DFT results

Crystal; Space group; Theory; Remark; Result
H3 O9 P3 Sc2; No. 176; r²SCAN; -; total magnetic moment per formula unit 0.00 μB
Co3 Ir1 Ta2; No. 166; HSE; another spin order may be lower; net moment 6.33 μB/formula unit
In3 O6 Ti1; No. 146; revPBE; another spin order may be lower; magnetic moment 0.56 μB/formula unit
antiperovskite Y3AlC; -; r2SCAN+rVV10; -; net magnetic moment 0.00 μB per formula unit
F5 Mn1 Pt1 Rb1; No. 74; r²SCAN; -; total magnetic moment 0.00 μB/formula unit
Fe1 Pt2 Zr1; No. 12; r²SCAN; another spin order may be lower; net moment per formula unit 2.05 μB
Fe7 Gd6 Pt16; No. 225; PBE+U; another spin order may be lower; total magnetization per formula unit 29.0 μB
TmMoO4F; P21/c; HSE; 4f moments left out; magnetic moment per formula unit 0.00 μB
F1 Mg3 N3 Zr1; No. 221; r²SCAN; -; magnetic moment 0.00 μB per formula unit
CdCr2Se4 spinel; -; GGA-PBEsol; -; magnetic moment 6.00 μB per formula unit
Bi1 Eu1 I1 O2; No. 63; GGA-PBE; -; net magnetic moment 6.97 μB per formula unit
Cu2 O5 Zn3; No. 44; GGA-PBE; another spin order may be lower; magnetic moment 1.92 μB per formula unit